First-principles data

crystal	symmetry	theory	result
ZrTl₂Se₃	P2₁/m	r2SCAN+rVV10	second-order elastic constant C46 -10.8 GPa
V3Se4	C2/m	r²SCAN	second-order elastic constant C44 59.0 GPa; second-order elastic constant C55 56.3 GPa; second-order elastic constant C66 51.2 GPa; second-order elastic constant C15 -7.3 GPa; second-order elastic constant C25 10.7 GPa; second-order elastic constant C35 16.7 GPa
Co₂Sc₃Si₃	Cmcm	r²SCAN	second-order elastic constant C44 83.6 GPa; second-order elastic constant C55 87.5 GPa; second-order elastic constant C66 97.4 GPa
TlCdPr	P6₃/mmc	r²SCAN	second-order elastic constant C11 120 GPa; second-order elastic constant C12 38.3 GPa; second-order elastic constant C13 40.2 GPa; second-order elastic constant C33 64.6 GPa; second-order elastic constant C44 39.1 GPa
AuLa	Cmcm	r²SCAN	second-order elastic constant C44 28.9 GPa; second-order elastic constant C55 27.8 GPa; second-order elastic constant C66 6.0 GPa
La2InGa2	Cmmm	r²SCAN	second-order elastic constant C11 115 GPa; second-order elastic constant C12 31.4 GPa; second-order elastic constant C13 48.4 GPa; second-order elastic constant C22 76.4 GPa; second-order elastic constant C23 34.0 GPa; second-order elastic constant C33 84.2 GPa
Au₂RhY	P4/mmm	r²SCAN	second-order elastic constant C11 207 GPa; second-order elastic constant C12 97.8 GPa; second-order elastic constant C13 116 GPa; second-order elastic constant C33 202 GPa; second-order elastic constant C44 75.7 GPa; second-order elastic constant C66 19.1 GPa
Zn₃Ru₂La₂	C2/m	r²SCAN	second-order elastic constant C44 61.5 GPa; second-order elastic constant C55 43.4 GPa; second-order elastic constant C66 28.0 GPa; second-order elastic constant C15 -0.6 GPa; second-order elastic constant C25 6.5 GPa; second-order elastic constant C35 14.6 GPa
C2H3O3PPb	R-3	r2SCAN+rVV10	second-order elastic constant C11 30.1 GPa; second-order elastic constant C12 8.7 GPa; second-order elastic constant C13 6.4 GPa; second-order elastic constant C33 93.4 GPa; second-order elastic constant C44 8.7 GPa; second-order elastic constant C14 -0.1 GPa
Ti7Bi	I4/mmm	r²SCAN	second-order elastic constant C11 133 GPa; second-order elastic constant C12 119 GPa; second-order elastic constant C13 74.5 GPa; second-order elastic constant C33 161 GPa; second-order elastic constant C44 63.9 GPa; second-order elastic constant C66 95.9 GPa
Tl₅La₃	Cmcm	r²SCAN	second-order elastic constant C11 81.8 GPa; second-order elastic constant C12 38.0 GPa; second-order elastic constant C13 42.5 GPa; second-order elastic constant C22 85.5 GPa; second-order elastic constant C23 33.7 GPa; second-order elastic constant C33 84.9 GPa
MnZr₃N	Cmcm	r²SCAN	second-order elastic constant C44 81.2 GPa; second-order elastic constant C55 75.5 GPa; second-order elastic constant C66 81.9 GPa